Calculated properties

VNbZrGe6 in #3 was studied in HSE06, where its cell volume (9 atoms) equals 144.3 Å³ and its volume per atom equals 16.04 Å³. W3TeSe5 in #36 was studied in r2SCAN+rVV10, where its unit cell volume (Z = 4) equals 779.0 Å³. Pb2TiS3Se3 in P3m1 was studied in rVV10, where its unit-cell volume equals 222.1 Å³, its number of formula units Z equals 1 and its volume per atom equals 24.68 Å³. Ni2TaP2 in #164 was studied in r2SCAN, where its unit-cell volume equals 66.97 Å³ and its number of formula units Z equals 1. Within SCAN+rVV10, LiSbF6 in Fm-3m is found to have a unit cell volume of 458.6 Å³ and a number of atoms in the cell of 32. orthorhombic barium digermanide was studied in r2SCAN+rVV10, where its unit cell volume equals 718.8 Å³, its number of formula units Z equals 8 and its volume per atom equals 29.95 Å³. Within r2SCAN+U, InFe29O40 in #82 is found to have a cell volume V of 1522 Å³ and a number of atoms in the cell of 140. Within r2SCAN+U+rVV10, molybdenum oxydibromide in #15 is found to have a unit cell volume of 828.8 Å³ and a number of atoms in the cell of 32. Within r2SCAN, B9C2N9 in #8 is found to have a unit cell volume (120 atoms) of 1117 Å³. Cs3KAg2P2 in Pm was studied in PET-OMat-S+D3(BJ) (machine-learned potential), where its conventional cell volume equals 260.3 Å³ and its number of atoms in the cell equals 8. Ba2RhCu3Sb4 in P-4m2 was studied in r2SCAN, where its conventional cell volume equals 236.1 Å³ and its number of formula units Z equals 1. NbAl3Hf2C6 in #5 was studied in MACE-MPA-0 (machine-learned potential), where its unit-cell volume equals 271.6 Å³ and its number of formula units Z equals 2. Ruddlesden-Popper Al2Gd2SrO7 was studied in r2SCAN, where its conventional cell volume equals 271.0 Å³ and its number of formula units Z equals 2. Within PBEsol, ScRhCuZn in F-43m is found to have a volume of the conventional unit cell (16 atoms) of 231.4 Å³ and a volume per atom of 14.46 Å³. Within r2SCAN+rVV10, Y5Sr2As5 in #166 is found to have a volume of the unit cell (hexagonal axes, Z = 3) of 1037 Å³ and a volume per atom of 28.80 Å³. Within HSE06, MgHg3S4 in I-42m is found to have a unit cell volume (16 atoms) of 401.1 Å³ and a volume per atom of 25.07 Å³. Within rVV10, Hf3STe5 in R3 is found to have a conventional cell volume (hexagonal axes, 27 atoms) of 819.4 Å³. Within r2SCAN, CoMnYGe2 in #119 is found to have a volume of the unit cell of 167.8 Å³ and a number of atoms in the cell of 10. Within r2SCAN+SOC, K2HgF5 in P4/mmm is found to have a conventional cell volume of 154.7 Å³ and a number of atoms in the cell of 8. PbAc2I2 in R-3m was studied in r2SCAN+rVV10, where its unit cell volume (hexagonal axes) equals 666.9 Å³ and its number of atoms in the cell equals 15. KPO3 in Pnma was studied in r2SCAN, where its cell volume equals 322.8 Å³, its number of formula units Z equals 4 and its volume per atom equals 16.14 Å³. Within r2SCAN+U, Ti2O3 in C2/c is found to have a conventional cell volume (Z = 4) of 217.4 Å³ and a volume per atom of 10.87 Å³. Within r2SCAN, SnCdSe in #67 is found to have a conventional cell volume (Z = 4) of 315.2 Å³ and a volume per atom of 26.27 Å³. Within r2SCAN+D3(BJ), SbN2F5 in #71 is found to have a volume of the unit cell (16 atoms) of 267.9 Å³.